DFT results

According to r2SCAN, CsAlS2 (space group C2/c) has a cell volume (16 atoms) of 501.1 Å³.

At the PBE level, SnPbGe2 (space group Pmn21) shows a unit cell volume (Z = 2) of 255.3 Å³.

According to MACE-MPA-0 (machine-learned potential), dicalcium germanide (Ca$_2$Ge) (space group Fm-3m) has a unit cell volume of 365.4 Å³, a number of formula units Z of 4 and a volume per atom of 30.45 Å³.

According to PBEsol, TiRu2Ni (space group I-4m2) has a cell volume (Z = 2) of 103.9 Å³.

According to r2SCAN+D3(BJ)-ATM, NaLi2AgI4 (space group I-4) has a volume of the unit cell of 562.9 Å³ and a number of formula units Z of 2.

At the MACE-MPA-0 (machine-learned potential) level, NaBaCePO6 (space group F-43m) shows a unit cell volume of 518.8 Å³, a number of formula units Z of 4 and a volume per atom of 12.97 Å³.

At the MACE-MPA-0 (machine-learned potential) level, NiAs-type MnSb (space group P63/mmc) shows a conventional cell volume of 80.73 Å³ and a number of atoms in the cell of 4.

According to PBEsol, ZrRhAs (space group F-43m) has a conventional cell volume (12 atoms) of 219.5 Å³.

At the HSE06 level, Hf$_3$ZrCN$_3$ (space group Pm-3m) shows a unit cell volume of 93.87 Å³, a number of formula units Z of 1 and a volume per atom of 11.73 Å³.

At the MACE-MPA-0 (machine-learned potential) level, MgCd$_3$Zn$_2$Te$_6$ (space group Cm) shows a unit cell volume of 817.2 Å³ and a number of formula units Z of 2.

According to PBEsol, luzonite-type InGa$_3$P$_4$ (space group P-43m) has a unit-cell volume (8 atoms) of 170.7 Å³.

According to PBEsol, RbAg2I3 (space group Cmcm) has a conventional cell volume (Z = 4) of 890.9 Å³.

According to LDA, CdZn$_3$SSe$_3$ (space group R3m) has a unit cell volume (hexagonal axes) of 533.1 Å³ and a number of formula units Z of 3.

According to r2SCAN, Pr2WC2 (space group P42/mnm) has a unit cell volume (20 atoms) of 358.8 Å³ and a volume per atom of 17.94 Å³.

At the r2SCAN level, PrScTeO$_6$ (space group P-31c) shows a unit cell volume of 250.2 Å³ and a number of formula units Z of 2.

At the BEEF-vdW level, Al5P3Sb2 (space group R3m) shows a unit cell volume (hexagonal axes) of 732.3 Å³ and a number of atoms in the cell of 30.